Simulation summary

Crystal  Space group  System  Theory  Result
Ag$_6$BaF$_{12}$  R-3m  (01-12) face, outermost layer 2 F (out of AgF$_2$), subsurface Ag (out of AgF$_2$) and 2 F  r²SCAN  surface energy 0.4 J/m²
Ge(111) covered by GeS(001)  -  -  r²SCAN+rVV10  work of separation 0.749 J/m²; shortest distance across 2.47 Å; interface dipole -0.572 eV